DFT results

Ba2 Hf1 N4 Nb1 (#99) by r²SCAN → energy above hull 72 meV/atom, cohesive energy 5.86 eV/atom, states at Fermi level 0.49 per eV per atom, unenhanced Sommerfeld coefficient 9.20 mJ/(mol K²), density 7.15 g/cm³, formation energy with spin-orbit coupling -1.354 eV/atom
C1 Mn3 Mo3 (#227), double counting: fixed, bands: pbesol, kelvin: 600 by PBEsol+DMFT at 600 K with a fixed double counting → magnetic ions' share of the states at the poorer edge of the gap by DMFT, taken as 0 if there is no gap or a wide band sets it 0.00 %, electronic heat capacity coefficient by DMFT 37.1 mJ/(mol K²)